Formula, Space group, Functional, Result, expt.
CsNb3Se6, P6322, r2SCAN, crystal density 4.93 g/cm^3; cohesive energy 4.70 eV/atom; density of states at the Fermi level 0.67 per eV per atom, -
orthorhombic MnOF, "Pmn21, #31", r²SCAN+U, crystal density 4.53 g/cm^3; energy relative to the most stable decomposition products 70 meV/atom; density of states at the Fermi level 0.24 per eV per atom, -
trigonal Mg5Sb2Te2, "P-3m1, #164", rev-vdW-DF2, crystal density 4.33 g/cm^3, -
cubic Be2RuCo, "Fm-3m, #225", r2SCAN, crystal density 7.50 g/cm^3; cohesive energy 4.83 eV/atom; density of states at the Fermi level 0.69 per eV per atom, -
monoclinic Cr2CaSe4, "P2/m, #10", r2SCAN, crystal density 4.77 g/cm^3; energy relative to the most stable decomposition products 32 meV/atom; cohesive energy 3.97 eV/atom, -
NaCl-type LiBr, -, PBEsol, crystal density 3.643 g/cm^3; mean NN distance 2.705 angstrom; a-axis lattice constant 5.410 angstrom; average distance from the Li site to its 6 nearest neighbors 2.705 angstrom, "density 3.463 g/cm³ (NaCl type), a = 5.5 Å (rock-salt, powder X-ray diffraction)"
orthorhombic AlInSe3, "Cmc21, #36", r²SCAN+rVV10, crystal density 4.90 g/cm^3; energy relative to the most stable decomposition products 9 meV/atom; cohesive energy 3.74 eV/atom, -
orthorhombic BaK3SbTe, "Pmma, #51", r²SCAN+rVV10, crystal density 3.72 g/cm^3; energy relative to the most stable decomposition products 14 meV/atom; cohesive energy 2.82 eV/atom, -
orthorhombic NiSrO2, "Cmcm, #63", r2SCAN, crystal density 5.36 g/cm^3; cohesive energy 5.08 eV/atom, -
monoclinic NaCrO6S, "P21/m, #11", r²SCAN+U, crystal density 3.27 g/cm^3, -
orthorhombic Al12Ba5, "Immm, #71", r2SCAN, crystal density 3.39 g/cm^3; energy relative to the most stable decomposition products 46 meV/atom; cohesive energy 3.38 eV/atom, -
monoclinic Mo5Li4O10, "C2/m, #12", r²SCAN+U, crystal density 5.43 g/cm^3; energy relative to the most stable decomposition products 56 meV/atom, -
hexagonal Pb2BaI6, "P-62m, #189", r²SCAN+rVV10, crystal density 6.35 g/cm^3; energy relative to the most stable decomposition products 83 meV/atom; cohesive energy 3.01 eV/atom, -
monoclinic Nd2O6S, "C2/c, #15", r²SCAN+rVV10, crystal density 5.97 g/cm^3; energy relative to the most stable decomposition products -128 meV/atom, "density 6.1 g/cm³ (directly measured, not X-ray density)"
AgBiCdSe3, Cmcm, r2SCAN, crystal density 7.53 g/cm^3; energy relative to the most stable decomposition products 59 meV/atom; cohesive energy 2.71 eV/atom, -
AsTe, R-3m, r²SCAN+rVV10, crystal density 6.65 g/cm^3; cohesive energy 2.66 eV/atom; density of states at the Fermi level 0.474 per eV per atom, -